[r2SCAN+rVV10] Sr3Se2S in Immm, orthorhombic: Pugh ratio (K/G) = 1.51, speed of sound (longitudinal) = 4.65 km s⁻¹, shear-wave speed cs = 2.76 km s⁻¹, Debye velocity = 3.05 km s⁻¹, θ_Debye = 295 K, κ_min = 0.59 W m⁻¹ K⁻¹
[r2SCAN+rVV10] C24H20BCs in I-42m: Pugh ratio (K/G) = 2.19, speed of sound (longitudinal) = 3.11 km s⁻¹, shear-wave speed cs = 1.66 km s⁻¹, Debye velocity = 1.85 km s⁻¹, θ_Debye = 248 K, κ_min = 0.72 W m⁻¹ K⁻¹
[r²SCAN] ZrTaB3 in Cmcm, orthorhombic (remark: metallic, and in good metals electrons carry most of the heat): Pugh ratio (K/G) = 1.17, speed of sound (longitudinal) = 7.77 km s⁻¹, shear-wave speed cs = 4.91 km s⁻¹, Debye velocity = 5.41 km s⁻¹, θ_Debye = 732 K, κ_min = 2.0 W m⁻¹ K⁻¹
[r2SCAN+rVV10] C10H10N4O2 in C2/c, monoclinic: Pugh ratio (K/G) = 1.68, speed of sound (longitudinal) = 3.87 km s⁻¹, shear-wave speed cs = 2.23 km s⁻¹, Debye velocity = 2.47 km s⁻¹, θ_Debye = 357 K, κ_min = 1.1 W m⁻¹ K⁻¹
[r²SCAN] LaNi9In2 in P4/mbm, tetragonal (remark: metallic, and in good metals electrons carry most of the heat): Pugh ratio (K/G) = 2.27, speed of sound (longitudinal) = 5.09 km s⁻¹, shear-wave speed cs = 2.68 km s⁻¹, Debye velocity = 3.00 km s⁻¹, θ_Debye = 372 K, κ_min = 1.0 W m⁻¹ K⁻¹
[r²SCAN] NiGa5 in I4/mcm, tetragonal (remark: metallic, and in good metals electrons carry most of the heat): Pugh ratio (K/G) = 1.74, speed of sound (longitudinal) = 4.75 km s⁻¹, shear-wave speed cs = 2.71 km s⁻¹, Debye velocity = 3.01 km s⁻¹, θ_Debye = 358 K, κ_min = 0.90 W m⁻¹ K⁻¹